First-principles data

Ti3ON3 (I-43m) / r2SCAN with the coupling to phonons / r2SCAN electronic specific heat coefficient γ, including any spin-orbit correction: 5.13 mJ/(mol K²)
CH3CsN2O (P212121), electrons / r2SCAN with spin–orbit coupling / Seebeck coefficient (1e+18 cm⁻³ doping, 600 K): -569 μV/K / Seebeck coefficient (1e+19 cm⁻³ doping, 600 K): -372 μV/K / Seebeck coefficient (1e+20 cm⁻³ doping, 600 K): -188 μV/K / Seebeck coefficient (1e+21 cm⁻³ doping, 600 K): -73 μV/K
La2PdPt4Sb3 (P-4m2, no. 115) / r2SCAN meta-GGA / lanthanum electric field gradient (Vzz): -0.39 ×10²¹ V/m² / magnitude of the La quadrupole coupling constant: 1.92 MHz / highest La NQR frequency: 0.403 MHz / palladium electric field gradient (Vzz): 3.12 ×10²¹ V/m² / asymmetry parameter of the electric field gradient at Pd: 0.00
Ga2NiYZn (I-4m2, no. 119) / r2SCAN meta-GGA / average Y Bader charge: 1.71 e / average Ni Bader charge: -0.55 e / average Zn Bader charge: -0.17 e / average Ga Bader charge: -0.49 e
InGa2AlAs4 (Pmm2), neutral Al-on-In antisite, 32-atom cell / HSE06 hybrid DFT / calculated largest eigenvalue gap in the neighborhood of the Fermi level: 1.379 eV / calculated HOMO-LUMO gap: 1.379 eV
Li3Ce3USe8 (R-3m) / r2SCAN+rVV10 / Ce 5d orbital occupancy per atom: 1.8 / Ce 4f orbital occupancy per atom: 1.2 / band center ε_4f − E_VBM of occupied Ce states: -0.27 eV / U 6d orbital occupancy per atom: 2.4 / U 5f orbital occupancy per atom: 2.9 / band center ε_5f − E_VBM of occupied U states: -1.08 eV
Fe2Co3Pd2 (C2/m) / GGA-PBEsol / atomic volume: 12.0 Å^3/atom
Co4NbZn (F-43m, no. 216) / r2SCAN meta-GGA / mean atoms-in-molecules (AIM) basin volume for Nb: 13.9 Å^3 / mean atoms-in-molecules (AIM) basin volume for Co: 12.0 Å^3 / mean atoms-in-molecules (AIM) basin volume for Zn: 12.4 Å^3
CaBi2O4 (C2/c), Bi vacancy, site 8f at 0.08 0.26 0.99 / r2SCAN with HSE06 band edges (remark: further charges may be stable) / trap level Et − Ev (−2/−3): 1.75 eV / trap depth Ec − Et (−2/−3): 1.92 eV
FeNiSb2Zr2 (I-42d, no. 122), T/K = 600 / r2SCAN meta-GGA / lattice thermal conductivity (kL): 8.4 W/(m·K) / lattice thermal conductivity without isotope scattering: 8.5 W/(m·K) / lattice thermal conductivity of a polycrystal with 100 nm grains: 6.5 W/(m·K) / lattice component of thermal diffusivity: 3.9 mm²/s / constant-volume volumetric heat capacity ρc_v: 2.16 MJ/(m³ K) / Cv-weighted anharmonic phonon linewidth as % of frequency: 1.1
yttrium molybdate (Pba2, no. 32) / r2SCAN meta-GGA / calculated energy gap: 3.99 eV [measured: Y2Mo3O12 (phase not stated): optical gap = 4.1 eV (undoped, sol-gel sample, absorbs water, optical absorption)]
ordered ZnGeAs0.5P1.5 (C2, no. 5), O on the P site, Wyckoff 2b, (x, y, z) = (0, 0.76, 0.5) / r2SCAN with HSE06 band edges / FWHM at 300 K of the luminescence from hole capture by a centre of charge 0: 0.28 eV
Ac3LaRb4S8 (R-3m, no. 166) / r2SCAN+rVV10 / average Rb Bader charge: 0.80 e / average La Bader charge: 1.94 e / average Ac Bader charge: 2.06 e / average S Bader charge: -1.42 e
GeOYb3 (Pnma, no. 62) / r2SCAN meta-GGA / PDOS(EF) of ytterbium 5d orbitals per eV per atom of Yb: 0.060 / PDOS(EF) of ytterbium 4f orbitals per eV per atom of Yb: 0.40 / PDOS(EF) of germanium 4s orbitals per eV per atom of Ge: 0.002 / PDOS(EF) of germanium 4p orbitals per eV per atom of Ge: 0.037 / PDOS(EF) of oxygen 2p orbitals per eV per atom of O: 0.014
CaMg3O12Si4 (C2, no. 5) / HSE06 hybrid DFT / calculated energy gap: 6.70 eV
Ca2RhSnO6 (P21/c) / HSE06 hybrid DFT / maximum absolute site-projected moment within Rh spheres: 0.58 μ_B
BeGe2N4Zn (I-4, no. 82) / r2SCAN with HSE06 band edges / p-type pinning level above the valence band edge: 1.40 eV / n-type doping limit below the CBM: 0.71 eV
CdIn4As4S (R3m), C on As's site, site 3a at 0 0 0.75, in the growth that favours it most / r2SCAN+rVV10 with HSE06 band edges / defect formation energy at the valence band maximum (q = 0): 2.43 eV / defect formation energy at the valence band maximum (q = -1): 2.47 eV
monoclinic barium iridate (C2/m, no. 12), In on the Ir site (site 3 of 4), 1 in every 6 substituted / HSE06 hybrid DFT / net spin magnetisation per cell: 4 μ_B / highest spin moment of any atom: 0.853 μ_B
wurtzite AlN (P63mc), Zn on Al's site next to a vacancy of Al / HSE06 hybrid DFT (remark: Zn_Al–v_Al can rearrange into a lower defect) / trap level Et − Ev (0/−1): 1.54 eV / trap depth Ec − Et (0/−1): 4.06 eV / trap level Et − Ev (−1/−2): 2.30 eV / trap depth Ec − Et (−1/−2): 3.30 eV / trap level Et − Ev (−2/−3): 2.95 eV / trap depth Ec − Et (−2/−3): 2.65 eV
Mn2MoTa (Fm-3m, no. 225) / r2SCAN meta-GGA / density ρ: 11.80 g/cc / formation energy with respect to competing phases: 231 meV per atom / atomisation energy per atom: 4.89 eV/atom / density of states at the Fermi level: 0.62 per eV per atom
germanium diselenide (I-42d, no. 122), +2.4% biaxial (001) strain at constant perpendicular cell length / GW (G0W0@HSE06) / calculated energy gap: 3.44 eV [measured: unstrained GeSe2 (amorphous): optical gap = 2.2 eV (optical absorption)]
BaBeBr4 (Pnna, no. 52) / r2SCAN+rVV10 / Ba 5p orbital occupancy per atom: 6.0 / band center ε_5p − E_VBM of occupied Ba states: -11.38 eV / Br 4p orbital occupancy per atom: 5.5 / band center ε_4p − E_VBM of occupied Br states: -1.46 eV
NbVB8 (C2/m) / HSE06 hybrid DFT / softest optical mode frequency at q = 0 (negative if unstable): 234.7 cm-1